Calculated properties

beryllium carbide Be2C3 (#58), +3.6% uniaxial strain along [010], other dimensions held by PBEsol -> static dielectric constant 14.1
calcium copper antimonide CaCuSb (#194), point defect Sn_Sb, in the growth that favours it most by r²SCAN with HSE06 band edges -> ΔH_f (E_F = E_VBM + E_g/2) -0.24 eV
indium bismuth phosphide In4BiP3 (#215) by r²SCAN -> ΔH_f -0.23 eV per atom
lead manganese oxide PbMnO3 (#13) by r²SCAN+U+rVV10 -> net spin moment 0.60 μ_B/atom
NaNbS2 (P63/mmc) by r²SCAN -> Froehlich coupling parameter of the electron polaron 0.248, binding energy of the electron polaron 6.9 meV, polaron effective mass m*_p (electron) 0.64 m_0, Fröhlich polaron coupling constant for holes 0.257, polaronic binding energy of a hole 7.2 meV, polaron-renormalised hole mass 0.67 m_0
CuBi (Pmma), (001) surface by optB86b-vdW -> E_vac − E_F 4.01 eV
BaZnCl4 (Pnna) by r²SCAN+rVV10 -> magnitude of the Zn quadrupole coupling constant 4.75 MHz, highest-frequency Zn NQR line 1.41 MHz
francium silver hafnium selenide Fr2Ag2HfSe4 (#21) by r²SCAN+rVV10 -> m_e* along b 0.27 m_0, electron effective mass along the a axis 0.30 m_0, conduction-band effective mass along c 0.37 m_0
intermetallic EuHfRh2 (#123) by r²SCAN -> average Eu Bader charge 1.14 e, average Hf Bader charge 1.68 e, average Rh Bader charge -1.41 e
intermetallic BaHfBi2 (#166) by r²SCAN+rVV10 -> DOS at E_F with SOC 0.23 per eV per atom
YZrCu4 (P4/mmm) by r²SCAN -> net spin moment 0.00 μ_B/atom
intermetallic Hf3Ti2Rh3 (#193) by r²SCAN -> magnitude of the Ti quadrupole coupling constant 14.8 MHz, highest-frequency Ti NQR line 3.17 MHz, rhodium electric field gradient (V_zz) -2.75 ×10²¹ V/m², asymmetry parameter of the electric field gradient at Rh 0.06
VTeSe (C2/m) by r²SCAN+rVV10 -> net spin moment 0.00 μ_B/atom
intermetallic CaCuAg (#187) by r²SCAN -> Bader volume averaged over Ca sites 14.5 Å^3, Bader volume averaged over Cu sites 22.2 Å^3, Bader volume averaged over Ag sites 27.6 Å^3
strontium palladium oxide SrPdO2 (#63) by r²SCAN -> ΔH_f -1.77 eV per atom
Fm-3m Al(110) on P6/mmm ThNi2(10-10) by r²SCAN+rVV10 -> work of separation per unit area 4.64 J/m^2, shortest interatomic distance across the interface 2.30 Å, V_CPD -0.415 eV